r²SCAN+rVV10 predicts that the (001) surface of BaAgAsS3 (C2/m) (ending in Ba over AsS2) has a surface energy σ of 0.31 J/m^2.
r²SCAN+rVV10 predicts that amorphous In77Zn23 oxide (remark: a learned potential made the glass) has a mass per unit volume of 6.67 g/cc.
r²SCAN+rVV10 predicts that C10H20O4 (P-1, no. 2) has a computed Eg (direct) of 5.82 eV.
HSE06 predicts that SnSTe (P-6m2) has a density of electronic states g(E) within roughly 0.2 eV on either side of the Fermi level of 0.496 states/eV per atom.
r2SCAN predicts that RuSeS (P213, no. 198) has an elastic stiffness constant C11 of 377 GPa, an elastic stiffness constant C12 of 58.6 GPa and an elastic stiffness constant C44 of 93.0 GPa.
r²SCAN+U+rVV10 shifted to the HSE06 gap gives FeICl5 (C2/c, no. 15) a long-wavelength index of refraction of 2.27, an optical permittivity ε_opt of 5.17, an index of refraction n for 589 nm light of 2.92, a Δn (long-wavelength limit) of 0.760, a Δn(589 nm) of 1.894 and a direct absorption edge (α = 1 μm⁻¹) of 1.55 eV.
linear response in r²SCAN predicts that Sc2BC2 (I4/mmm) has an e-ph coupling parameter λ from the r²SCAN meta-GGA of 0.31.
r2SCAN predicts that CaTiS3 (Pnma) has an elastic stiffness constant C44 of 34.7 GPa, an elastic stiffness constant C55 of 47.9 GPa and an elastic stiffness constant C66 of 54.3 GPa.
r2SCAN gives Ni3VSe3S (R3m) a mean atomic volume of 19.5 Å^3/atom.
r2SCAN predicts that the (100) surface of SbTeSe (C2/m) (18.8 Å film) has a work function Φ of 5.43 eV.
an optimally tuned hybrid (PBE-based) predicts that Y2Te4O11 (C2/c, no. 15) has a tuned short-range Fock exchange fraction α of 23.4 % and a Wannier spread Ω of the orbital used for tuning of 0.97 Å².
r²SCAN shifted to the HSE06 gap predicts that samarium nitride (Fm-3m, no. 225) (remark: 4f levels left out) has a long-wavelength index of refraction of 3.44, an optical permittivity ε_opt of 11.8, an index of refraction n for 589 nm light of 2.76, a direct absorption edge (α = 1 μm⁻¹) of 0.88 eV, a computed onset energy in excess of the band gap Eg of 0.23 eV and a direct absorption edge (α = 10 μm⁻¹) of 0.97 eV.